MgAg2Zn (space group P4/mmm) by r2SCAN+SOC => unit cell volume 66.44 Å³, number of formula units Z 1
cubic BaZrO3 (space group Pm-3m) by PET-MAD-S 1.6 (machine-learned potential) => unit cell volume 74.21 Å³, number of formula units Z 1
NbOI2 (space group C2) by PBE+D3(BJ) => unit cell volume (16 atoms) 426.9 Å³, volume per atom 26.68 Å³
Co2Al3 (space group P-3m1) by EAM (force field) => unit cell volume (5 atoms) 77.43 Å³
Zn4SSeTe2 (space group P3m1) by r2SCAN => unit cell volume 396.4 Å³, number of formula units Z 2
Eu2ZnGe3 (space group P63/mmc) by r2SCAN => unit cell volume 277.1 Å³, number of formula units Z 2, volume per atom 23.09 Å³
CeEuCu4Si4 (space group P4/mmm) by r2SCAN => unit cell volume 163.9 Å³, number of formula units Z 1
Fe2(SeO3)3 (space group P63/m) by BLYP => unit cell volume (Z = 2) 455.8 Å³
Nb2Se2S (space group P21/m) by r2SCAN => unit cell volume (10 atoms) 200.1 Å³
ZrNbSi2As2 (space group P4mm) by r2SCAN+SOC => unit cell volume (6 atoms) 102.8 Å³
Sr2GaTaO6 (space group I4/m) by PET-OMat-S (machine-learned potential) => unit cell volume (Z = 2) 253.5 Å³, volume per atom 12.67 Å³
ScCo2BeB2 (space group P6/mmm) by r2SCAN => unit cell volume (18 atoms) 175.0 Å³
GaAl6As7 (space group I-4m2) by PBEsol => unit cell volume 641.1 Å³, number of formula units Z 2, volume per atom 22.90 Å³
WRu (space group Pm-3m) by HISS => unit cell volume (2 atoms) 29.77 Å³, volume per atom 14.89 Å³
SrBeSi (space group P63/mmc) by r2SCAN+rVV10 => unit cell volume (6 atoms) 128.8 Å³
CdZnF4 (space group I41/a) by r2SCAN => unit cell volume 296.4 Å³, number of formula units Z 4